According to DD-r²SCANH with spin-orbit coupling, ordered CuIn₀.₅Ga₀.₅O₂ (space group P3̄m1) has a smallest vertical gap relative to the band gap Eg, both from DD-r2SCANH of 1.10 eV.

According to DD-r²SCANH with spin-orbit coupling, Sc₂Se₂Te (space group Immm) has a smallest vertical gap relative to the band gap Eg, both from DD-r2SCANH of 0.68 eV.

At the DD-r²SCANH with spin-orbit coupling level, ordered ZnSnAs₀.₅P₁.₅ (space group C2) shows a smallest vertical gap relative to the band gap Eg, both from DD-r2SCANH of 0.00 eV.

At the DD-r²SCANH with spin-orbit coupling level, lutetium oxide (space group Ia3̄) shows a smallest vertical gap relative to the band gap Eg, both from DD-r2SCANH of 0.00 eV.

According to DD-r²SCANH with spin-orbit coupling, Zn2InAsSe2 (space group Imm2) has a smallest vertical gap relative to the band gap Eg, both from DD-r2SCANH of 0.00 eV.

According to DD-r²SCANH, aluminum phosphate (space group P4₂/mnm) has a smallest vertical gap relative to the band gap Eg, both from DD-r2SCANH of 0.00 eV.

According to DD-r²SCANH with spin-orbit coupling, AgCsPSe₃ (space group P2₁/c) has a smallest vertical gap relative to the band gap Eg, both from DD-r2SCANH of 0.24 eV.

According to DD-r²SCANH, O₇Sc₂Ti₂ (space group C2/m) has a smallest vertical gap relative to the band gap Eg, both from DD-r2SCANH of 0.13 eV.

According to DD-r²SCANH, CAS2 (space group P3̄c1) has a smallest vertical gap relative to the band gap Eg, both from DD-r2SCANH of 0.00 eV.

At the DD-r²SCANH with spin-orbit coupling level, ordered Hg₀.₅Cd₀.₅CO₃ (space group R3̄) shows a smallest vertical gap relative to the band gap Eg, both from DD-r2SCANH of 0.65 eV.

At the DD-r²SCANH with spin-orbit coupling level, lithium indium oxide (space group Fd3̄m) shows a smallest vertical gap relative to the band gap Eg, both from DD-r2SCANH of 0.00 eV.